compound; symmetry; case; functional; remark; result
PbCu2O2; #15; -; B3LYP; -; enthalpy of formation -0.88 eV per atom
Ca5Zn2Al; #140; -; r²SCAN; -; "number of electrons in occupied 3d states per Zn atom 10; band center ε_3d − E_F of occupied Zn states -7.33 eV; number of electrons in occupied 3p states per Al atom 3.7; band center ε_3p − E_F of occupied Al states -1.04 eV"
Ba8As5F; #82; -; r2SCAN and r2SCAN+rVV10; has imaginary modes; "high-frequency dielectric constant 8.03; refractive index (RI) 2.83; birefringence 0.135; optical reflectivity at photon energies below E_g 0.229; high-frequency polarizability α_∞ 79.4 Å³ per formula unit; ω_LO,max 181 cm⁻¹"
SrMg2Pd; #63; -; r²SCAN; -; "avg. on-site spring constant k of Sr 51 N/m; avg. on-site spring constant k of Mg 56 N/m; avg. on-site spring constant k of Pd 55 N/m"
Ca2Ni3P; #166; -; DFT-LDA; -; N(E) within ~0.2 eV of E_F 0.539 states/eV per atom
(11-20) HfPdNiAl surface; #186; film 10.4 angstroms in thickness; GAM; -; N(E) within ~0.2 eV of E_F 0.683 states/eV per atom
C16H12BF4FeNO2; #2; -; r2SCAN+rVV10; -; enthalpy of formation -0.52 eV per atom
Sr3Nb4O12; #204; -; r²SCAN; -; enthalpy of formation -3.12 eV per atom
NaTbS2; #166; -; r²SCAN; -; energy offset between the first and second valence bands 0.00 eV
(112) Pd5InP surface; #123; top layer 2 Pd, then PdInP; r²SCAN; -; average surface stress (f_xx + f_yy)/2 (positive in tension) 1.9 N/m
NiGa2GeO6; #15; -; r2SCAN+U; -; "second-order elastic constant C11 320 GPa; second-order elastic constant C12 110 GPa; second-order elastic constant C13 129 GPa; second-order elastic constant C22 310 GPa; second-order elastic constant C23 134 GPa; second-order elastic constant C33 353 GPa"
tetragonal double perovskite Sr2GaSbO6; -; nitrogen substitutional on oxygen, on the 4e position, fractional coordinates 0, 0, 0.25; r2SCAN with HSE06 band edges; -; "ZPL for capture of a valence-band hole (initial charge state -1) 2.24 eV; d_FC (hole capture, initial charge state -1) 1.01 eV; mean phonon energy E_ph for capture of a hole by the -1 charge state 50 meV; lower bound to the Huang-Rhys S factor for hole capture at a centre in charge state -1 20.3; classical barrier for nonradiative hole capture in charge state -1 0.37 eV; PL band maximum ħω_max for radiative capture of a VBM hole in charge state -1 1.23 eV"
ZnGa2GeN4; I-42m; -; PET-OMat-S (machine-learned potential); -; enthalpy of formation -0.38 eV per atom
Sc2AgZn2; P4/mbm; -; r²SCAN; -; density of states at the Fermi level 0.78 per eV per atom
YCrF6; #225; with the lattice vectors of YTiF6; PBEsol+DMFT; -; "max. long-lived d moment (PM state) 2.942 μB; largest unscreened (instantaneous) d-shell local moment 3.021 μB"
C10H8ClCuN2S; #2; -; r2SCAN+rVV10; -; "E above hull 254 meV atom⁻¹; cohesive energy (E_coh) 4.99 eV per atom; crystal density 1.91 g/cm3"